formula	space group	functional	result
Ba$_2$SrSb$_2$	P-3m1, no. 164	vdW-DF-cx	volume of the conventional unit cell (5 atoms) 208.5 Å³; volume per atom 41.70 Å³
YbPt5	Cm	r²SCAN	volume of the conventional unit cell 204.8 Å³; number of atoms in the cell 12
MoSi2-type Zr$_2$Pd	-	LDA	unit cell volume (6 atoms) 113.8 Å³; volume per atom 18.96 Å³
MgSe$_2$	Pnnm, no. 58	LDA	cell volume V 132.5 Å³; number of atoms in the cell 6
KNaMgH$_4$	Cmcm, no. 63	r²SCAN	cell volume V (28 atoms) 390.3 Å³
GeSb$_2$Se$_4$	I-4m2, no. 119	AM05	unit cell volume (Z = 2) 357.6 Å³
TiCuAl$_2$	P4/mmm, no. 123	OFR2	conventional cell volume 57.17 Å³; number of atoms in the cell 4; volume per atom 14.29 Å³
HfGeO$_4$	Cm, no. 8	MACE-MPA-0 (machine-learned potential)	volume of the unit cell (Z = 4) 315.1 Å³; volume per atom 13.13 Å³
HfZrTiSiO$_8$	I-4m2, no. 119	MACE-MPA-0 (machine-learned potential)	unit cell volume (Z = 2) 285.8 Å³
YGaN$_2$	P3m1, no. 156	SevenNet-l3i5 (machine-learned potential)	cell volume (Z = 1) 60.64 Å³
BaTeS$_3$	Pna2$_1$, no. 33	r2SCAN+rVV10	unit-cell volume (20 atoms) 570.2 Å³; volume per atom 28.51 Å³
ThSb$_3$N	P2$_1$/m, no. 11	r2SCAN+rVV10	unit cell volume (20 atoms) 518.8 Å³
AgRh2O4	R-3m	r2SCAN+rVV10	volume of the unit cell (hexagonal axes, Z = 3) 250.5 Å³
Rh2O3	R-3c	HSEsol	unit-cell volume (hexagonal axes) 304.5 Å³; number of atoms in the cell 30
Y$_3$Ga$_3$Ge$_2$	Cmcm, no. 63	r²SCAN	conventional cell volume (32 atoms) 688.3 Å³
La$_3$Zn$_2$Cd$_4$	C2/m, no. 12	SevenNet-0 (machine-learned potential)	unit cell volume 468.7 Å³; number of atoms in the cell 18
BaPbSn$_2$O$_6$	Cm, no. 8	MACE-MPA-0+D3(BJ) (machine-learned potential)	cell volume 284.0 Å³; number of atoms in the cell 20
BaLaAgTe$_3$	Pnma, no. 62	r2SCAN+rVV10	conventional cell volume (24 atoms) 819.8 Å³; volume per atom 34.16 Å³
skutterudite RhSb$_3$	-	revTPSS	unit cell volume (32 atoms) 791.9 Å³
CoNb$_2$Se$_6$	C2/m, no. 12	r2SCAN+rVV10	unit cell volume 393.1 Å³; number of atoms in the cell 18; volume per atom 21.84 Å³
Fe$_3$Si	Pm-3n, no. 223	r²SCAN	conventional cell volume (8 atoms) 92.88 Å³; volume per atom 11.61 Å³
LiNbIrAl	P4/nmm	optPBE-vdW	unit-cell volume 123.1 Å³; number of atoms in the cell 8
Ag$_2$CuSn	Pmmn, no. 59	PET-OMat-S (machine-learned potential)	volume of the conventional unit cell 143.2 Å³; number of formula units Z 2; volume per atom 17.90 Å³
Ag$_2$PbO$_2$	C2/c, no. 15	MACE-MPA-0 (machine-learned potential)	unit cell volume (Z = 4) 375.3 Å³